{"compound": "AuSn2 with Cu on 3 of 8 Au sites and Al on 8 of 16 Sn sites", "method": "r2SCAN", "remark": "it fails the test of stability", "relative volume of formation [%]": 5.32, "ΔH_f [eV/atom]": -0.0911, "energy above competing phases [eV/atom]": 0.1875}
{"compound": "RhAl8", "space_group": "I4/mmm", "method": "r2SCAN", "formation energy relative to the convex hull [meV atom⁻¹]": 89, "crystal binding energy relative to isolated atoms [eV per atom]": 4.02, "density of states at the Fermi energy [per eV per atom]": 0.50, "γ_bare [mJ/(mol K²)]": 10.71, "calculated density [g/cc]": 3.85}
{"compound": "Ca3Pd2As4", "space_group": "C2/m", "method": "r2SCAN", "formation energy relative to the convex hull [meV atom⁻¹]": 32, "crystal binding energy relative to isolated atoms [eV per atom]": 3.88, "density of states at the Fermi energy [per eV per atom]": 0.37, "γ_bare [mJ/(mol K²)]": 7.74, "calculated density [g/cc]": 5.40}
{"compound": "La6Ge2PSe3", "space_group": "C2/m", "method": "r2SCAN+rVV10", "formation energy relative to the convex hull [meV atom⁻¹]": 0.0, "crystal binding energy relative to isolated atoms [eV per atom]": 5.60, "density of states at the Fermi energy [per eV per atom]": 0.22, "γ_bare [mJ/(mol K²)]": 6.2, "calculated density [g/cc]": 5.92}
{"compound": "Au3P11", "space_group": "Cm", "method": "r2SCAN", "vib. entropy (50 K) [J/(mol K)]": 64, "vib. entropy (100 K) [J/(mol K)]": 146, "vib. entropy (200 K) [J/(mol K)]": 288, "vib. entropy (298 K) [J/(mol K)]": 399, "vib. entropy (600 K) [J/(mol K)]": 623, "vib. entropy (1000 K) [J/(mol K)]": 797}
{"compound": "FeZrGaMo glass (atomic ratio Fe:Zr:Ga:Mo = 66:17:10:7)", "method": "r2SCAN", "remark": "a learned potential made the glass", "vibrational entropy at 300 K [k_B per atom]": 3.90, "zero-point energy [meV atom⁻¹]": 32.8}
{"compound": "Ta6VMn5", "space_group": "Cmmm", "method": "r2SCAN", "formation energy relative to the convex hull [meV atom⁻¹]": 42, "crystal binding energy relative to isolated atoms [eV per atom]": 5.81, "density of states at the Fermi energy [per eV per atom]": 0.39, "γ_bare [mJ/(mol K²)]": 11.0, "calculated density [g/cc]": 13.57, "formation energy per atom including spin-orbit coupling [eV per atom]": -0.106}
{"compound": "Co8N", "space_group": "Fm-3m", "system": "(111) surface, 4.1 Å film", "method": "PBEsol+DMFT", "Sommerfeld coefficient γ [mJ/(mol K²)]": 239.04}
{"compound": "LiTl2CuSe4", "space_group": "I-4", "method": "r2SCAN+rVV10", "vib. entropy (50 K) [J/(mol K)]": 64.0, "vib. entropy (100 K) [J/(mol K)]": 140.8, "vib. entropy (200 K) [J/(mol K)]": 252.0, "vib. entropy (298 K) [J/(mol K)]": 325.6, "vib. entropy (600 K) [J/(mol K)]": 460.8, "vib. entropy (1000 K) [J/(mol K)]": 561.6}
{"compound": "CoPdSi", "space_group": "P4/nmm", "system": "(100) surface, 10.5 Å film", "method": "PBEsol+DMFT", "Sommerfeld coefficient γ [mJ/(mol K²)]": 11.706}
{"compound": "Sr2N2F", "space_group": "C2/c", "method": "r2SCAN", "formation energy relative to the convex hull [meV atom⁻¹]": 76, "crystal binding energy relative to isolated atoms [eV per atom]": 4.49, "density of states at the Fermi energy [per eV per atom]": 0.11, "γ_bare [mJ/(mol K²)]": 1.25, "calculated density [g/cc]": 4.11}
{"compound": "BaTa2O6", "space_group": "Pbam", "method": "r2SCAN", "isochoric heat capacity C_V at T = 50 K [J/(mol K)]": 36.9, "isochoric heat capacity C_V at T = 100 K [J/(mol K)]": 81.9, "isochoric heat capacity C_V at T = 200 K [J/(mol K)]": 142.2, "isochoric heat capacity C_V at T = 298 K [J/(mol K)]": 173.7, "isochoric heat capacity C_V at T = 600 K [J/(mol K)]": 207.9, "isochoric heat capacity C_V at T = 1000 K [J/(mol K)]": 217.8}
{"compound": "AgSc5Se8", "space_group": "F-43m", "method": "r2SCAN+rVV10", "isochoric heat capacity C_V at T = 50 K [J/(mol K)]": 115, "isochoric heat capacity C_V at T = 100 K [J/(mol K)]": 230, "isochoric heat capacity C_V at T = 200 K [J/(mol K)]": 308, "isochoric heat capacity C_V at T = 298 K [J/(mol K)]": 329, "isochoric heat capacity C_V at T = 600 K [J/(mol K)]": 344, "isochoric heat capacity C_V at T = 1000 K [J/(mol K)]": 347}
{"compound": "La2Au4InSn3", "space_group": "P-4m2", "method": "r2SCAN", "formation energy relative to the convex hull [meV atom⁻¹]": 0.0, "crystal binding energy relative to isolated atoms [eV per atom]": 4.07, "density of states at the Fermi energy [per eV per atom]": 0.35, "γ_bare [mJ/(mol K²)]": 8.2, "calculated density [g/cc]": 10.5, "formation energy per atom including spin-orbit coupling [eV per atom]": -0.710}
{"compound": "Co2Ti3Al3", "space_group": "Pmmm", "system": "on the lattice of Co2Cu3Al3", "method": "PBEsol+DMFT", "Sommerfeld coefficient γ [mJ/(mol K²)]": 11.368}
{"compound": "CsVSSe2", "space_group": "P-1", "method": "PBEsol+DMFT", "Sommerfeld coefficient γ [mJ/(mol K²)]": 25.270}